{"formula": "InMgRh₄Sc₂", "sg": "P4/mmm, #123", "xc": "r2SCAN", "ħω_p [eV]": 4.32, "root mean square (RMS) electron velocity on the Fermi surface [×10⁵ m/s]": 6.02, "electrical resistivity times electron MFP [×10⁻¹⁶ Ω m²]": 16.8, "lowest free-carrier plasma energy [eV]": 4.31, "plasma frequency along the direction where it is highest [eV]": 4.35, "ρ0λ along the best axis [×10⁻¹⁶ Ω m²]": 16.6}
{"formula": "As₂Rh₅Sr", "sg": "Immm, #71", "xc": "r2SCAN", "ħω_p [eV]": 3.48, "root mean square (RMS) electron velocity on the Fermi surface [×10⁵ m/s]": 3.92, "electrical resistivity times electron MFP [×10⁻¹⁶ Ω m²]": 17.6, "lowest free-carrier plasma energy [eV]": 3.08, "plasma frequency along the direction where it is highest [eV]": 3.87, "ρ0λ along the best axis [×10⁻¹⁶ Ω m²]": 14.8}